{"compound": "Be₃SeS₂", "space_group": "P3m1, trigonal", "method": "DFT-HSE06", "computed min. direct gap [eV]": 5.09}
{"compound": "ordered MoBTe₀.₅Se₂.₅", "space_group": "P3m1, trigonal", "method": "DFT-HSE06", "computed min. direct gap [eV]": 1.57}
{"compound": "InBiLi₂Te₄", "space_group": "I4̄2m, tetragonal", "method": "DFT-HSE06", "computed min. direct gap [eV]": 1.58}
{"compound": "TcCsH₈", "space_group": "P6̄2m, hexagonal", "method": "DFT-r2SCAN", "computed min. direct gap [eV]": 3.77}
{"compound": "lead chlorobromide (PbBrCl)", "space_group": "P4/nmm, tetragonal", "method": "DFT-HSE06", "computed min. direct gap [eV]": 4.40}
{"compound": "ZrAcO₂N", "space_group": "Pnma, orthorhombic", "method": "r²SCAN+rVV10", "computed min. direct gap [eV]": 1.70}
{"compound": "SnCdF₄", "space_group": "C2/c, monoclinic", "method": "DFT-HSE06", "computed min. direct gap [eV]": 3.39}
{"compound": "NbMgNa₃O₅", "space_group": "P1̄, triclinic", "method": "DFT-HSE06", "computed min. direct gap [eV]": 5.53}